formula	space group	theory	electron velocity roll-off from the peak field E<sub>p</sub> to 2E_p [%]	peak drift velocity v<sub>p</sub> of electrons [10⁷ cm/s]	electric field to reach 90% of the maximum electron drift velocity [kV/cm]	μ<sub>e</sub> along the field (Monte Carlo) [cm²/(V s)]	electric field at peak electron drift velocity [kV/cm]	mean electron energy ⟨E⟩ (F = 300 kV/cm) [eV]
calcium orthostannate	Pbam, orthorhombic	ensemble Monte Carlo (on r2SCAN's valleys corrected by HSE06)	26	2.21	430	160	590	0.092